First-principles data

r2SCAN+rVV10 predicts that Ru₃LaC [Pm-3m, #221] has a unit cell volume (5 atoms) of 73.95 Å³.